DFT results

formula	symmetry	functional	remark	result
Hg2GePbBi4	I-4	r²SCAN+SOC	-	unit cell volume 608.1 Å³; number of atoms in the cell 16; volume per atom 38.01 Å³
ordered Cd0.5Hg0.5S0.5Te0.5	Cm	HSE06	-	unit cell volume (16 atoms) 483.7 Å³
TaMnB2	Amm2	MACE-MPA-0 (machine-learned potential)	doubtful: it relaxed to a cell whose proportions differ from the given one's by over 8%	unit cell volume (Z = 2) 78.16 Å³; volume per atom 9.769 Å³
MgAu3	Pm-3m	r2SCAN	-	unit cell volume 69.08 Å³; number of atoms in the cell 4
LiLaReO5	C2/c	r2SCAN	-	volume of the conventional unit cell (Z = 4) 415.4 Å³
Cd3(PO4)2	P21/c	r²SCAN+rVV10	-	unit cell volume 666.1 Å³; number of atoms in the cell 52; volume per atom 12.81 Å³
AgCu2Ge	Fm-3m	MS2	-	unit cell volume (16 atoms) 222.4 Å³
ordered Sn0.5Ge0.5Si2N4	Pm	PBE	-	volume of the conventional unit cell 167.1 Å³; number of atoms in the cell 14
PtGeSb	P21/c	r2SCAN	-	cell volume 247.0 Å³; number of atoms in the cell 12
CsCl-type AlCo	-	SevenNet-0 (machine-learned potential)	-	unit-cell volume 23.27 Å³; number of atoms in the cell 2; volume per atom 11.64 Å³
MoReGaC	P-3m1	PET-OMat-S (machine-learned potential)	-	unit cell volume (Z = 2) 105.3 Å³
BaPtGa3	I4mm	PBEsol	-	unit cell volume 212.6 Å³; number of atoms in the cell 10
Sr2Gd2O5	Pbam	r2SCAN	-	volume of the conventional unit cell 576.0 Å³; number of atoms in the cell 36
Na2CdSiO4	Pc	r2SCAN	-	conventional cell volume 220.2 Å³; number of atoms in the cell 16
Ta	Im-3m	LDA	-	cell volume (2 atoms) 34.38 Å³; volume per atom 17.19 Å³
MgPd2Si2	Cmcm	MACE-MPA-0 (machine-learned potential)	-	volume of the unit cell 331.1 Å³; number of formula units Z 4
Li5Ni4N4	P-6m2	r2SCAN	-	volume of the conventional unit cell (Z = 1) 163.3 Å³; volume per atom 12.56 Å³
SrMnCoAs2	I-4m2	PBEsol	-	unit cell volume 178.8 Å³; number of formula units Z 2
CdZn4O5	Immm	r2SCAN	-	cell volume V 210.2 Å³; number of formula units Z 2
HfIr5Sn4	P4/mmm	OFR2	-	cell volume 170.7 Å³; number of formula units Z 1
CdSnO3	C2/m	MACE-MPA-0 (machine-learned potential)	-	cell volume 289.7 Å³; number of formula units Z 4; volume per atom 14.48 Å³
B2 ZnAu	Pm-3m	r2SCAN	-	volume of the unit cell (2 atoms) 31.50 Å³
Sr3Fe2TeO9	P-3m1	PBE+U	-	cell volume V (Z = 1) 191.4 Å³
Ba2CuTeSe6	I4/m	PET-OMat-S (machine-learned potential)	-	unit cell volume 586.9 Å³; number of formula units Z 2; volume per atom 29.35 Å³